First-principles data

CsLiSe₃Th (Cmcm, no. 63) / r2SCAN+rVV10 / E_f: -1.83 eV atom⁻¹
Br₃GeLi (Pnma, no. 62) / r2SCAN+rVV10 / E_f: -1.03 eV atom⁻¹
CuFe₃O₆ (Pc, no. 7) / DFT (r2SCAN) / E_f: -1.40 eV atom⁻¹
LiMgIn5 (P4/mmm) / DFT (r2SCAN) / E_f: -0.11 eV atom⁻¹
HfN₄Ti₂Zr (P4mm, no. 99) / SevenNet-0 (machine-learned potential) / E_f: -1.76 eV atom⁻¹
LaPt₂Si₂Th (P6̄m2, no. 187) / DFT (PBEsol) / E_f: -1.13 eV atom⁻¹
Br₂FN₃Nb₃ (Pmmn, no. 59) / r2SCAN+rVV10 / E_f: -1.44 eV atom⁻¹
NbNi₂Rh (Pmmn, no. 59) / DFT (r2SCAN) / E_f: -0.38 eV atom⁻¹
AcH₂ (Fm3̄m, no. 225) / DFT (r2SCAN) / E_f: -0.69 eV atom⁻¹
GeHRhSc (P4/nmm, no. 129) / DFT (r2SCAN) / E_f: -0.77 eV atom⁻¹
cubic Laves phase CaPt₂ / LDA+SOC (remark: doubtful: it includes the strain energy of another functional's geometry) / E_f: -0.94 eV atom⁻¹
CsF₃Fe (C2/c, no. 15) / r2SCAN+U / E_f: -2.76 eV atom⁻¹
CeNbO4 (I41/a) / DFT (PBE) / E_f: -3.07 eV atom⁻¹
Bi₃Pb₄Rb (R3̄m, no. 166) / DFT (r2SCAN) / E_f: -0.07 eV atom⁻¹
BNa₃S₃ (Cc, no. 9) / DFT (PBE) / E_f: -0.94 eV atom⁻¹
γ-eucryptite (AlLiO₄Si) (Pc, no. 7) / DFT (r2SCAN) / E_f: -3.01 eV atom⁻¹ [observed: AlLiO4Si (phase not stated): formation enthalpy -2124.2 kJ/mol (298 K)]
LuRu2Si2 (I4/mmm) / DFT (LDA) / E_f: -0.86 eV atom⁻¹
AgCuPdSn (Pmn2₁, no. 31) / AM05 / E_f: -0.17 eV atom⁻¹
Au₂CaPd (P4/mmm, no. 123) / DFT (r2SCAN) / E_f: -0.62 eV atom⁻¹
Mo₃Ni (Pm3̄m, no. 221) / DFT (PBEsol) / E_f: 0.10 eV atom⁻¹
AgBrP₄ (P2₁, no. 4) / DFT (r2SCAN) / E_f: -0.15 eV atom⁻¹
As₂CdO₆ (P3̄1m, no. 162) / DFT (LDA) / E_f: -1.52 eV atom⁻¹
2M-S₂W (C2/m, no. 12) / r2SCAN+D4 / E_f: -0.74 eV atom⁻¹ [observed: S2W (hexagonal, P63/mmc): formation enthalpy -259.4 kJ/mol (298 K)]
CsFO₅Ta₂ (Imma, no. 74) / r2SCAN+rVV10 / E_f: -3.09 eV atom⁻¹